First-principles data

monoclinic GeSb4S7 [P21/m], Ag_Ge center, sublattice concentration 1/4 | mBEEF | calculated widest gap near the Fermi level: 1.337 eV | calculated gap between filled and empty levels: 0.000 eV
In5AsSb4 [R3m] | DFT-LDA | density of states within about 0.2 eV of the Fermi level: 0.045 states/eV per atom
cubic ordered LaIn0.5Ga0.5 [Fm-3m] | DFT (r2SCAN) | interband ε2 (3 eV): 10 | interband ε2 (5 eV): 6.5
orthorhombic GaCl2F [Cmc21] | r²SCAN+rVV10 | density: 2.49 g/cm³ | energy above competing phases: 78 meV/atom | cohesive energy: 3.45 eV/atom
hexagonal NbPdSn [P63/mmc] | DFT (r2SCAN) | electrons per atom (filled shells, Sn 5p): 2.8 | band centre from the Fermi level (filled shells, Sn 5p): -3.75 eV
hexagonal cobalt arsenide [P63/mmc] | DFT (r2SCAN) | interband ε2 (0.5 eV): 81 | interband ε2 (0.75 eV): 50 | interband ε2 (1 eV): 33 | interband ε2 (1.25 eV): 27 | interband ε2 (1.5 eV): 23 | interband ε2 (2 eV): 14
RaSe3 [P-421m] | r²SCAN+rVV10 | electron density of states mass: 0.77 m_e | effective density of conduction states at 300 K: 1.7e+19 per cm³ | distance to the next conduction band: 0.06 eV | hole mass: 1.9 m_e | hole density of states mass: 2.9 m_e | effective density of valence states at 300 K: 1.2e+20 per cm³
orthorhombic Sc2Pt2Ga [Immm] | DFT (r2SCAN) | plasma frequency: 4.25 eV | rms Fermi velocity: 4.96 ×10⁵ m/s | resistivity times mean free path: 15.2 ×10⁻¹⁶ Ω m² | lowest plasma frequency: 2.41 eV | highest plasma frequency: 5.58 eV | resistivity times mean free path along best axis: 10.3 ×10⁻¹⁶ Ω m²